DFT results

CaS2C2N2 (C2/c) was studied in r²SCAN, where its principal EFG component Vzz at the N site equals -3.52 ×10²¹ V/m², its ηQ(N) equals 0.50, its modulus of the nitrogen nuclear quadrupole coupling e²Qq/h equals 1.74 MHz, its highest N NQR frequency equals 1.52 MHz, its principal EFG component Vzz at the S site equals 20.9 ×10²¹ V/m² and its ηQ(S) equals 0.10.

Ir2ZrSi2 (I4/mmm) was studied in r²SCAN, where its principal EFG component Vzz at the Zr site equals -2.18 ×10²¹ V/m², its ηQ(Zr) equals 0.00, its modulus of the zirconium nuclear quadrupole coupling e²Qq/h equals 9.26 MHz, its highest Zr NQR frequency equals 2.78 MHz and its ηQ(Si) equals 0.00.